[r2SCAN shifted to the HSE06 gap] CsKAuF6 [Cm]: computed E_onset − Eg = 0.03 eV, energy at which direct absorption first reaches 10 per micrometre = 4.62 eV, optical absorption coefficient for vertical transitions at a wavelength of 589 nm = 0.00 per μm, ideal solar cell efficiency for a 0.5 μm thick absorber with direct absorption only = 5.0 %
[r2SCAN shifted to the HSE06 gap] YAg2ScS4 [P2/m]: computed E_onset − Eg = 0.47 eV, energy at which direct absorption first reaches 10 per micrometre = 3.27 eV, optical absorption coefficient for vertical transitions at a wavelength of 589 nm = 0.00 per μm, ideal solar cell efficiency for a 0.5 μm thick absorber with direct absorption only = 4.9 %
[r2SCAN+rVV10 shifted to the HSE06 gap] GaAuLa2Te5 [Cmc2_1]: computed E_onset − Eg = 0.10 eV, energy at which direct absorption first reaches 10 per micrometre = 1.67 eV, optical absorption coefficient for vertical transitions at a wavelength of 589 nm = 23 per μm, ideal solar cell efficiency for a 0.5 μm thick absorber with direct absorption only = 11.3 %
[r2SCAN+rVV10 shifted to the HSE06 gap] C10H7N3O [P-1]: computed E_onset − Eg = 0.15 eV, energy at which direct absorption first reaches 10 per micrometre = 3.38 eV, optical absorption coefficient for vertical transitions at a wavelength of 589 nm = 0.00 per μm, ideal solar cell efficiency for a 0.5 μm thick absorber with direct absorption only = 1.8 %
[r2SCAN+rVV10 shifted to the HSE06 gap] PuNaKSe3 [P2_1/m]: computed E_onset − Eg = 0.13 eV, energy at which direct absorption first reaches 10 per micrometre = 1.34 eV, optical absorption coefficient for vertical transitions at a wavelength of 589 nm = 23 per μm, ideal solar cell efficiency for a 0.5 μm thick absorber with direct absorption only = 28.4 %
[r2SCAN+rVV10 shifted to the HSE06 gap] Y2LaTl3S6 [C2/m]: computed E_onset − Eg = 0.87 eV, energy at which direct absorption first reaches 10 per micrometre = 3.68 eV, optical absorption coefficient for vertical transitions at a wavelength of 589 nm = 0.00 per μm, ideal solar cell efficiency for a 0.5 μm thick absorber with direct absorption only = 2.7 %
[r2SCAN shifted to the HSE06 gap] LaAg2PuO2Se2 [P4mm]: computed E_onset − Eg = 0.25 eV, energy at which direct absorption first reaches 10 per micrometre = 2.83 eV, optical absorption coefficient for vertical transitions at a wavelength of 589 nm = 2.5 per μm, ideal solar cell efficiency for a 0.5 μm thick absorber with direct absorption only = 17.8 %
[r2SCAN+U shifted to the HSE06 gap] PuNiAcO6 [P312]: computed E_onset − Eg = 0.09 eV, energy at which direct absorption first reaches 10 per micrometre = 2.90 eV, optical absorption coefficient for vertical transitions at a wavelength of 589 nm = 0.00 per μm, ideal solar cell efficiency for a 0.5 μm thick absorber with direct absorption only = 7.6 %
[r2SCAN+rVV10 shifted to the HSE06 gap] HgLiI3 [Cmc2_1]: computed E_onset − Eg = 0.03 eV, energy at which direct absorption first reaches 10 per micrometre = 3.22 eV, optical absorption coefficient for vertical transitions at a wavelength of 589 nm = 0.00 per μm, ideal solar cell efficiency for a 0.5 μm thick absorber with direct absorption only = 7.9 %
[r2SCAN shifted to the HSE06 gap] gudmundite (FeSbS): computed E_onset − Eg = 0.43 eV, energy at which direct absorption first reaches 10 per micrometre = 1.86 eV, optical absorption coefficient for vertical transitions at a wavelength of 589 nm = 20 per μm, ideal solar cell efficiency for a 0.5 μm thick absorber with direct absorption only = 20.1 %
[r2SCAN+rVV10 shifted to the HSE06 gap] TbH2Br [R-3m] (remark: 4f levels left out): computed E_onset − Eg = 0.30 eV, energy at which direct absorption first reaches 10 per micrometre = 2.73 eV, optical absorption coefficient for vertical transitions at a wavelength of 589 nm = 0.00 per μm, ideal solar cell efficiency for a 0.5 μm thick absorber with direct absorption only = 7.7 %
[r2SCAN+rVV10 shifted to the HSE06 gap] Rb2PoSe4 [C2/m]: computed E_onset − Eg = 0.27 eV, energy at which direct absorption first reaches 10 per micrometre = 2.23 eV, optical absorption coefficient for vertical transitions at a wavelength of 589 nm = 7.2 per μm, ideal solar cell efficiency for a 0.5 μm thick absorber with direct absorption only = 20.6 %
[r2SCAN shifted to the HSE06 gap] BaOsP2O8 [C2/m]: computed E_onset − Eg = 0.12 eV, energy at which direct absorption first reaches 10 per micrometre = 3.23 eV, optical absorption coefficient for vertical transitions at a wavelength of 589 nm = 0.00 per μm, ideal solar cell efficiency for a 0.5 μm thick absorber with direct absorption only = 9.2 %
[r2SCAN+U+rVV10 shifted to the HSE06 gap] TiPuTlCl6 [C2/c]: computed E_onset − Eg = 0.00 eV, energy at which direct absorption first reaches 10 per micrometre = 1.68 eV, optical absorption coefficient for vertical transitions at a wavelength of 589 nm = 1.2 per μm, ideal solar cell efficiency for a 0.5 μm thick absorber with direct absorption only = 16.1 %
[r2SCAN+rVV10 shifted to the HSE06 gap] NpAgTlCl6 [P-31c]: computed E_onset − Eg = 0.07 eV, energy at which direct absorption first reaches 10 per micrometre = 3.84 eV, optical absorption coefficient for vertical transitions at a wavelength of 589 nm = 0.00 per μm, ideal solar cell efficiency for a 0.5 μm thick absorber with direct absorption only = 8.9 %
[r2SCAN shifted to the HSE06 gap] Y2CS [R3m]: computed E_onset − Eg = 0.00 eV, energy at which direct absorption first reaches 10 per micrometre = 1.41 eV, optical absorption coefficient for vertical transitions at a wavelength of 589 nm = 22 per μm, ideal solar cell efficiency for a 0.5 μm thick absorber with direct absorption only = 32.0 %
[r2SCAN shifted to the HSE06 gap] Pd3MgO6 [Cmmm]: computed E_onset − Eg = 0.09 eV, energy at which direct absorption first reaches 10 per micrometre = 1.92 eV, optical absorption coefficient for vertical transitions at a wavelength of 589 nm = 11 per μm, ideal solar cell efficiency for a 0.5 μm thick absorber with direct absorption only = 30.0 %
[r2SCAN+rVV10 shifted to the HSE06 gap] PuHg3O2F6 [Cmmm]: computed E_onset − Eg = 0.74 eV, energy at which direct absorption first reaches 10 per micrometre = 5.08 eV, optical absorption coefficient for vertical transitions at a wavelength of 589 nm = 0.00 per μm, ideal solar cell efficiency for a 0.5 μm thick absorber with direct absorption only = 4.6 %
[r2SCAN+rVV10 shifted to the HSE06 gap] SrBaSbI [R3m]: computed E_onset − Eg = 0.15 eV, energy at which direct absorption first reaches 10 per micrometre = 2.30 eV, optical absorption coefficient for vertical transitions at a wavelength of 589 nm = 6.1 per μm, ideal solar cell efficiency for a 0.5 μm thick absorber with direct absorption only = 21.7 %
[r2SCAN shifted to the HSE06 gap] Cs2YbP2O7 [Cm]: computed E_onset − Eg = 0.15 eV, energy at which direct absorption first reaches 10 per micrometre = 4.29 eV, optical absorption coefficient for vertical transitions at a wavelength of 589 nm = 0.00 per μm, ideal solar cell efficiency for a 0.5 μm thick absorber with direct absorption only = 10.0 %
[r2SCAN+U+rVV10 shifted to the HSE06 gap] VSn2RbBr8 [P-1]: computed E_onset − Eg = 0.13 eV, energy at which direct absorption first reaches 10 per micrometre = 4.42 eV, optical absorption coefficient for vertical transitions at a wavelength of 589 nm = 9.5 per μm, ideal solar cell efficiency for a 0.5 μm thick absorber with direct absorption only = 19.0 %
[r2SCAN+rVV10 shifted to the HSE06 gap] AgInSiSe4 [I-4]: computed E_onset − Eg = 0.14 eV, energy at which direct absorption first reaches 10 per micrometre = 3.14 eV, optical absorption coefficient for vertical transitions at a wavelength of 589 nm = 0.00 per μm, ideal solar cell efficiency for a 0.5 μm thick absorber with direct absorption only = 11.3 %
[r2SCAN shifted to the HSE06 gap] Pt4ZrHf2Sb4 [I-42m]: computed E_onset − Eg = 0.40 eV, energy at which direct absorption first reaches 10 per micrometre = 2.02 eV, optical absorption coefficient for vertical transitions at a wavelength of 589 nm = 15 per μm, ideal solar cell efficiency for a 0.5 μm thick absorber with direct absorption only = 19.4 %
[r2SCAN+rVV10 shifted to the HSE06 gap] LiGeTe2 [P-1]: computed E_onset − Eg = 0.44 eV, energy at which direct absorption first reaches 10 per micrometre = 1.94 eV, optical absorption coefficient for vertical transitions at a wavelength of 589 nm = 12 per μm, ideal solar cell efficiency for a 0.5 μm thick absorber with direct absorption only = 20.7 %